Calculated properties

According to DFT (r2SCAN), C40 TaSi2 (space group P6222) (at 600 K) has a median free path of the heat carriers of 67 nm, a median group velocity vg of the heat carriers of 3.8 km s⁻¹ and a median lifetime of heat-carrying phonons of 16 ps.
According to r2SCAN+rVV10, Ca5In2Sb6 (space group Pbam, No. 55) (evaluated at temperature T = 600 K) has a median free path of the heat carriers of 10 nm, a median group velocity vg of the heat carriers of 1.8 km s⁻¹ and a median lifetime of heat-carrying phonons of 5.2 ps.
At the r2SCAN+rVV10 level, Ba2GeTe2S2 (space group P21/m, No. 11) (evaluated at temperature T = 600 K) shows a median free path of the heat carriers of 10 nm, a median group velocity vg of the heat carriers of 1.7 km s⁻¹ and a median lifetime of heat-carrying phonons of 5.4 ps.
According to DFT (r2SCAN), Mg2ZnS3 (space group Cc) (at 300 K) has a median free path of the heat carriers of 110 nm, a median group velocity vg of the heat carriers of 3.1 km s⁻¹ and a median lifetime of heat-carrying phonons of 30 ps.
At the r2SCAN+rVV10 level, BaSb (space group P-6m2, No. 187) (evaluated at temperature T = 300 K) shows a median free path of the heat carriers of 21 nm, a median group velocity vg of the heat carriers of 1.6 km s⁻¹ and a median lifetime of heat-carrying phonons of 12 ps.